DFT results

Within r²SCAN, the (10-1) surface of Sc3C2 in C2/m is found to have a surface energy γ of 1.25 J m⁻².
monoclinic Sn$_{5}$Au$_{2}$Eu$_{2}$ in P2$_{1}$/m, #11 was studied in r²SCAN, where its magnetic moment equals 0.00 μ_B/atom.
Within HSE06, rhombohedral PtMo$_{3}$Se$_{8}$ in R$\bar{3}$, #148 is found to have a magnetic moment of 0.34 μ_B/atom.
Within r²SCAN, orthorhombic MnSrN$_{2}$ in Cmce, #64 is found to have an EFG tensor eigenvalue V$_{zz}$ for Sr of -8.90 ×10²¹ V/m², an asymmetry parameter of the electric field gradient at Sr of 0.61, an absolute value of the nuclear quadrupole coupling constant of strontium of 65.6 MHz, a highest pure quadrupole resonance frequency of strontium of 10.6 MHz, an EFG tensor eigenvalue V$_{zz}$ for Mn of -4.56 ×10²¹ V/m² and an asymmetry parameter of the electric field gradient at Mn of 0.19.
Within r²SCAN, Pd8Au2In in C2/m is found to have an average volume per atom of 15.7 Å³ per atom.
Within HSE06, tetragonal NiCo$_{2}$Si in P4/mmm, #123 is found to have a computed band gap of 0.00 eV.
CaIn2As2 in R-3m was studied in r2SCAN+rVV10, where its distance to the convex hull equals 0.0 meV/atom, its cohesive energy of the solid equals 3.49 eV per atom and its D$_{calc}$ equals 5.26 g/cm^3.
AgCuFeO4 in C2/m was studied in r2SCAN+U, where its max. atomic-sphere spin moment m$_{s}$ equals 3.39 Bohr magnetons and its energy by which the best altermagnetic configuration is favored over the best non-altermagnetic one equals -7.4 meV per magnetic atom.